First-principles data

formula & symmetry & case & method & remark & electron effective mass [m_e] & expt. \\
\hline
Li2SnGeS4 & Cm & -1.5% biaxial strain in the (100) plane & PBEsol & doubtful & 0.41 & - \\
C6H6O7 & P212121 & at 2 GPa & TASK & doubtful & 6.20 & - \\
Ba2TeI2 & P-3m1 & - & r2SCAN+rVV10 & - & 0.53 & - \\
Re₂FeO₈ & #12 & - & r2SCAN+U+rVV10 & - & 1.60 & - \\
C₁₁H₁₃Cl₂N₃O₈ & #4 & - & r2SCAN+rVV10 & - & 15.00 & - \\
WAc₂NaO₆ & #148 & - & r2SCAN+U & - & 3.30 & - \\
ZnRb₄Si₂O₇ & #2 & - & r2SCAN & - & 0.53 & - \\
BaEuInNbO6 & F-43m & - & r2SCAN & - & 2.90 & - \\
YSmRb₂Te₄ & #10 & - & r2SCAN+rVV10 & - & 0.51 & - \\
Np₂PaRb₂Se₆ & #12 & - & r2SCAN+rVV10 & - & 2.80 & - \\
AlP₃O₉ & #9 & - & r2SCAN & - & 0.53 & - \\
C₁₈H₂₀MnN₄O₈ & #2 & - & r2SCAN+rVV10 & - & 4.10 & - \\
VBa₂RbF₈ & #10 & - & r2SCAN+U & - & 15.00 & - \\
RuAg₂BaBr₈ & #2 & - & r2SCAN+rVV10 & - & 8.70 & - \\
Sr₅Ba₃Si₁₆ & #6 & - & r2SCAN & - & 0.37 & - \\
Ag2CoI4 & I-42m & - & r2SCAN+U+rVV10 & - & 12.00 & - \\
Sr₄N₂FCl & #166 & - & PBEsol & - & 0.34 & - \\
Ga4Al2O9 & C2/m & - & HSE06 with spin-orbit coupling where it matters, over all directions & - & 0.33 & - \\
VZrSr₂O₆ & #2 & - & r2SCAN+U & - & 1.90 & - \\
Sn₂Na₄Ba₂SeS₅Te₂ & #8 & - & vdW-DF & doubtful & 0.89 & - \\
ZnSe & #160 & - & r2SCAN & - & 0.13 & ZnSe (F-43m): electron mass 0.1451 m_e (polaron mass, cyclotron resonance) \\
CsInTe2 & I-4m2 & - & r2SCAN & - & 0.18 & - \\
MgSbS₂Cl & #12 & - & r2SCAN & doubtful & 0.43 & - \\
K2VF6 & C2/m & - & r2SCAN+U & - & 22.00 & - \\